Calculated properties

crystal; space group; functional; result
In₄AuAg₃N₄I₄; C2; PBE; "cell volume V (32 atoms) 804.7 Å³; volume per atom 25.15 Å³"
Y₄CN; Imma; r2SCAN; conventional cell volume (24 atoms) 525.1 Å³
MgSiN2; R3m; PBE+D3(BJ); "cell volume V (hexagonal axes) 129.3 Å³; number of atoms in the cell 12"
lanthanum cerium bromide LaCeBr₆; P6̄; r²SCAN+U; unit cell volume (8 atoms) 252.7 Å³
AsClF₂; Ama2; r²SCAN+rVV10; "unit cell volume (16 atoms) 314.7 Å³; volume per atom 19.67 Å³"
scandium gold carbide ScAuC₂; Amm2; WC; "cell volume V 107.6 Å³; number of formula units Z 2; volume per atom 13.45 Å³"
Sr-Ca-Ni compound SrCa₂Ni₉; R3̄m; MACE-MPA-0 (machine-learned potential); "unit cell volume (hexagonal axes) 540.9 Å³; number of atoms in the cell 36; volume per atom 15.02 Å³"
Nb-Rh-Au compound Nb₆RhAu; Pm3̄; PBEsol; "unit cell volume 135.9 Å³; number of atoms in the cell 8"
VLaO₂N; P2₁2₁2₁; r2SCAN; "unit cell volume (20 atoms) 238.2 Å³; volume per atom 11.91 Å³"
BiSbS₂O₂; Cmcm; LDA; "unit cell volume 423.9 Å³; number of formula units Z 4"
Ge₅C; P2₁; PBEsol; volume of the unit cell (12 atoms) 204.2 Å³
ordered TaGa₀.₇₅Al₀.₂₅; Pmm2; PBEsol; volume of the unit cell (8 atoms) 128.3 Å³
W3Ge2Si4; Cm; PBEsol; volume of the conventional unit cell (18 atoms) 249.8 Å³
Ti₂S₃Se; P3m1; PBE+rVV10L; "volume of the conventional unit cell 121.2 Å³; number of formula units Z 1"
PbHfSi₄N₈; R3m; PET-MAD-S 1.6 (machine-learned potential); unit cell volume (hexagonal axes, 42 atoms) 441.7 Å³
GaBAsSb; I2₁2₁2₁; MS-PBEl; cell volume V (16 atoms) 327.7 Å³
scandium aluminum nitride Sc₂AlN₃; Immm; PBEsol; "conventional cell volume (12 atoms) 123.5 Å³; volume per atom 10.29 Å³"
Ti-Ir-Zn-Sn compound Ti₂Ir₂ZnSn₂; P4̄m2; r2SCAN; cell volume V (Z = 1) 122.0 Å³
magnesium hafnium oxide Mg₃Hf₂O₇; Cmc2₁; PBEsol; "unit-cell volume 535.3 Å³; number of atoms in the cell 48; volume per atom 11.15 Å³"
zinc gallium oxide ZnGa₂O₂; P2₁/c; r2SCAN; "volume of the conventional unit cell 1155 Å³; number of formula units Z 16"
GeSi2; C2/m; PBE; unit cell volume (24 atoms) 516.4 Å³
Rb₃P₂Cl₉; P3̄m1; r²SCAN+rVV10; "conventional cell volume 370.9 Å³; number of formula units Z 1; volume per atom 26.49 Å³"
La₂SbO₂; Cmce; PBE; "cell volume (Z = 8) 947.6 Å³; volume per atom 23.69 Å³"
TlScS₂O₈; P3̄m1; r2SCAN; "volume of the conventional unit cell (Z = 1) 189.6 Å³; volume per atom 15.80 Å³"